Calculated properties

pyrite-type MgTe₂, selenium incorporated on the tellurium sublattice, optimal growth conditions for forming the defect by r²SCAN+rVV10 with HSE06 band edges => formation energy with Fermi level at valence band top (charge 0) 0.47 eV, formation energy with Fermi level at valence band top (charge -1) 2.01 eV, formation energy with Fermi level at valence band top (charge -2) 3.84 eV
Ga₂Ag₂Te₃Se (C2), hydrogen in an interstitial position, optimal growth conditions for forming the defect by r²SCAN+rVV10 with HSE06 band edges => formation energy with Fermi level at valence band top (charge +1) 1.10 eV, formation energy with Fermi level at valence band top (charge -1) 2.51 eV
WIn₆O₁₂ (R-3), chlorine incorporated on the oxygen sublattice, 18f site at (0.02, 0.18, 0.88), most favorable growth conditions for the defect by r²SCAN with HSE06 band edges (remark: further charges may be stable) => formation energy with Fermi level at valence band top (charge +1) -1.29 eV, formation energy with Fermi level at valence band top (charge 0) 2.22 eV
21R-SiC (R3m), C on Si's site, site 3a at 0 0 0.62, in the growth that favours it most by r²SCAN with HSE06 band edges => formation energy with Fermi level at valence band top (charge 0) 3.35 eV
Ga₂CaS₄ (Fddd), silicon incorporated on the gallium sublattice, lattice site 32h, frac. coords 0.12 0.26 0.75, in the growth limit where the defect forms most readily by r²SCAN with HSE06 band edges => formation energy with Fermi level at valence band top (charge +1) -1.69 eV, formation energy with Fermi level at valence band top (charge -1) 4.86 eV
BiHSe₂O₆ (Cc), magnesium incorporated on the bismuth sublattice, optimal growth conditions for forming the defect by r²SCAN+rVV10 with HSE06 band edges (remark: further charges may be stable) => formation energy with Fermi level at valence band top (charge +1) 2.04 eV, formation energy with Fermi level at valence band top (charge 0) 1.74 eV, formation energy with Fermi level at valence band top (charge -1) 2.88 eV
BaZnP2O7 (P-1), F on O's site, site 2i at 0.3 0.65 0.43, in the growth that favours it most by r²SCAN with HSE06 band edges => formation energy with Fermi level at valence band top (charge +1) -2.67 eV, formation energy with Fermi level at valence band top (charge 0) 2.56 eV, formation energy with Fermi level at valence band top (charge -1) 6.20 eV
AlInCu₂Se₄ (I-42m), hydrogen in an interstitial position, optimal growth conditions for forming the defect by r²SCAN with HSE06 band edges => formation energy with Fermi level at valence band top (charge +1) 1.08 eV, formation energy with Fermi level at valence band top (charge -1) 2.83 eV
zinc-blende GaAs, molybdenum in an interstitial position, optimal growth conditions for forming the defect by r²SCAN with HSE06 band edges => formation energy with Fermi level at valence band top (charge +2) 2.81 eV, formation energy with Fermi level at valence band top (charge +1) 3.12 eV, formation energy with Fermi level at valence band top (charge 0) 3.90 eV, formation energy with Fermi level at valence band top (charge -1) 5.97 eV
GaYBa₂Te₅ (Cmc2₁), iron incorporated on the gallium sublattice, optimal growth conditions for forming the defect by r²SCAN+rVV10 with HSE06 band edges => formation energy with Fermi level at valence band top (charge 0) 0.16 eV, formation energy with Fermi level at valence band top (charge -1) 0.98 eV
GaTeF (Pm), silicon incorporated on the gallium sublattice, 1b position, fractional coordinates 0.14, 0.5, 0.52, optimal growth conditions for forming the defect by r²SCAN+rVV10 with HSE06 band edges (remark: further charges may be stable) => formation energy with Fermi level at valence band top (charge +1) 0.66 eV, formation energy with Fermi level at valence band top (charge -1) 5.05 eV
cubic ZnTe, aluminum incorporated on the zinc sublattice, optimal growth conditions for forming the defect by r²SCAN+rVV10 with HSE06 band edges => formation energy with Fermi level at valence band top (charge +1) -0.84 eV, formation energy with Fermi level at valence band top (charge -1) 3.52 eV
Bi₂Se₂S (Pnma), fluorine incorporated on the sulfur sublattice, optimal growth conditions for forming the defect by r²SCAN+rVV10 with HSE06 band edges => formation energy with Fermi level at valence band top (charge +1) -0.66 eV, formation energy with Fermi level at valence band top (charge -1) 2.16 eV
Ga₄Sr₃O₉ (P-1), oxygen self-interstitial, optimal growth conditions for forming the defect by r²SCAN with HSE06 band edges (remark: further charges may be stable) => formation energy with Fermi level at valence band top (charge +2) 0.61 eV, formation energy with Fermi level at valence band top (charge +1) 0.59 eV, formation energy with Fermi level at valence band top (charge 0) 1.73 eV, formation energy with Fermi level at valence band top (charge -1) 4.38 eV, formation energy with Fermi level at valence band top (charge -2) 6.97 eV
inverse spinel SnMg₂O₄ (Imma), antimony incorporated on the tin sublattice, optimal growth conditions for forming the defect by r²SCAN with HSE06 band edges (remark: further charges may be stable) => formation energy with Fermi level at valence band top (charge +1) -3.01 eV, formation energy with Fermi level at valence band top (charge -1) 5.76 eV
ZnCdMg₂S₄ (I-42m), nitrogen incorporated on the sulfur sublattice, optimal growth conditions for forming the defect by r²SCAN with HSE06 band edges => formation energy with Fermi level at valence band top (charge +3) 2.48 eV, formation energy with Fermi level at valence band top (charge +2) 2.12 eV, formation energy with Fermi level at valence band top (charge +1) 2.46 eV, formation energy with Fermi level at valence band top (charge 0) 3.12 eV, formation energy with Fermi level at valence band top (charge -1) 4.22 eV
AgAcCaTe₃ (P2₁/m), actinium vacancy, optimal growth conditions for forming the defect by r²SCAN+rVV10 with HSE06 band edges (remark: further charges may be stable) => formation energy with Fermi level at valence band top (charge +1) 2.54 eV, formation energy with Fermi level at valence band top (charge 0) 3.30 eV, formation energy with Fermi level at valence band top (charge -1) 3.48 eV, formation energy with Fermi level at valence band top (charge -3) 4.15 eV
GaZnON (Pca2₁), gallium vacancy, chemical potentials set by the host's decomposition products by r²SCAN with HSE06 band edges (remark: further charges may be stable) => formation energy with Fermi level at valence band top (charge -3) 13.65 eV
Ta2PdS6 (C2/m), Mo on Ta's site, in the growth that favours it most by r²SCAN+rVV10 with HSE06 band edges => formation energy with Fermi level at valence band top (charge +1) 0.88 eV, formation energy with Fermi level at valence band top (charge 0) 0.98 eV, formation energy with Fermi level at valence band top (charge -1) 1.49 eV
ZnCaO₂ (Pna2₁), calcium vacancy, optimal growth conditions for forming the defect by r²SCAN with HSE06 band edges => formation energy with Fermi level at valence band top (charge +4) 2.31 eV, formation energy with Fermi level at valence band top (charge +2) 2.12 eV, formation energy with Fermi level at valence band top (charge +1) 2.32 eV, formation energy with Fermi level at valence band top (charge -1) 4.05 eV, formation energy with Fermi level at valence band top (charge -2) 5.81 eV
rutile (TiO₂), indium incorporated on the titanium sublattice, optimal growth conditions for forming the defect by r²SCAN with HSE06 band edges (remark: further charges may be stable) => formation energy with Fermi level at valence band top (charge +1) 2.72 eV, formation energy with Fermi level at valence band top (charge 0) 2.42 eV, formation energy with Fermi level at valence band top (charge -1) 2.48 eV
TiNaCsO₃ (Cmcm), magnesium incorporated on the sodium sublattice, optimal growth conditions for forming the defect by r²SCAN with HSE06 band edges (remark: further charges may be stable) => formation energy with Fermi level at valence band top (charge +1) -2.95 eV
orthorhombic BeSiN₂, silicon self-interstitial, optimal growth conditions for forming the defect by r²SCAN with HSE06 band edges (remark: further charges may be stable) => formation energy with Fermi level at valence band top (charge 0) 11.58 eV, formation energy with Fermi level at valence band top (charge -1) 16.94 eV
ilmenite-type ZnGeO₃, zinc vacancy, optimal growth conditions for forming the defect by r²SCAN with HSE06 band edges (remark: further charges may be stable) => formation energy with Fermi level at valence band top (charge +2) 1.76 eV, formation energy with Fermi level at valence band top (charge +1) 3.36 eV, formation energy with Fermi level at valence band top (charge 0) 4.66 eV, formation energy with Fermi level at valence band top (charge -1) 5.42 eV, formation energy with Fermi level at valence band top (charge -2) 6.96 eV
CdSe (P63mc), O on Se's site, site 2b at 1/3 2/3 0.44, in the growth that favours it most by r²SCAN+rVV10 with HSE06 band edges => formation energy with Fermi level at valence band top (charge 0) 0.68 eV, formation energy with Fermi level at valence band top (charge -1) 3.04 eV
Zn₄Se₃S (R3m), sulfur antisite on the selenium site, Wyckoff site 3a, (x, y, z) = (0, 0, 0.81), atomic chemical potentials minimizing the defect formation energy by r²SCAN with HSE06 band edges => formation energy with Fermi level at valence band top (charge 0) 0.07 eV
SnO (Pmn2₁), indium incorporated on the tin sublattice, optimal growth conditions for forming the defect by r²SCAN+rVV10 with HSE06 band edges (remark: further charges may be stable) => formation energy with Fermi level at valence band top (charge 0) 1.03 eV, formation energy with Fermi level at valence band top (charge -1) 1.95 eV
ZrHf₃O₈ (I-42m), aluminum incorporated on the zirconium sublattice, optimal growth conditions for forming the defect by r²SCAN with HSE06 band edges => formation energy with Fermi level at valence band top (charge +1) 0.65 eV, formation energy with Fermi level at valence band top (charge 0) 2.42 eV, formation energy with Fermi level at valence band top (charge -1) 3.39 eV
MgSb₂O₄ (P4₂/mbc), fluorine incorporated on the oxygen sublattice, lattice site 8h, frac. coords 0.13 0.4 0, in the growth limit where the defect forms most readily by r²SCAN with HSE06 band edges => formation energy with Fermi level at valence band top (charge +1) -1.56 eV, formation energy with Fermi level at valence band top (charge 0) 1.37 eV, formation energy with Fermi level at valence band top (charge -1) 4.59 eV
Bi₂SrO₄ (C2/m), bismuth antisite on the strontium site, optimal growth conditions for forming the defect by r²SCAN+rVV10 with HSE06 band edges (remark: further charges may be stable) => formation energy with Fermi level at valence band top (charge +1) -2.22 eV
LaV3O9 (P21/m), Mg on La's site, in the growth that favours it most by r²SCAN with HSE06 band edges (remark: further charges may be stable) => formation energy with Fermi level at valence band top (charge +1) 1.54 eV, formation energy with Fermi level at valence band top (charge -1) 4.27 eV
IrSb₂ (P2₁/c), iridium vacancy, optimal growth conditions for forming the defect by r²SCAN with HSE06 band edges => formation energy with Fermi level at valence band top (charge +1) 2.33 eV, formation energy with Fermi level at valence band top (charge 0) 2.65 eV, formation energy with Fermi level at valence band top (charge -1) 3.12 eV